Simulation summary

ordered Hg$_{0.75}$Zn$_{0.25}$Se$_{0.5}$Te$_{0.5}$ (space group Amm2, no. 38) / Stillinger-Weber (force field) / cell volume (16 atoms): 469.9 Å³
AgBiTe$_2$ (space group R$\bar{3}$m, no. 166) / rev-vdW-DF2 / cell volume (hexagonal axes): 351.4 Å³ / number of atoms in the cell: 12 / volume per atom: 29.28 Å³
Ti$_3$Sb$_4$ (space group C2/m, no. 12) / r2SCAN+rVV10 / cell volume (14 atoms): 331.1 Å³
Ti4TaIr3 (space group I4/mmm) / DFT-r2SCAN / cell volume: 243.3 Å³ / number of atoms in the cell: 16
Sr$_2$Cu$_2$In$_2$Se$_5$S (space group Cm, no. 8) / DFT-PBEsol / cell volume: 540.7 Å³ / number of formula units Z: 2
(O$_2$)Al$_2$F$_8$ (space group C2, no. 5) / r2SCAN+rVV10 / cell volume (24 atoms): 304.3 Å³ / volume per atom: 12.68 Å³
K$_2$PaF$_7$ (space group C2/c, no. 15) / DFT-r2SCAN / cell volume: 610.4 Å³ / number of formula units Z: 4 / volume per atom: 15.26 Å³
Na$_5$LiSe$_6$ (space group P$\bar{6}$2m, no. 189) / DFT (LDA) / cell volume (Z = 1): 280.5 Å³ / volume per atom: 23.37 Å³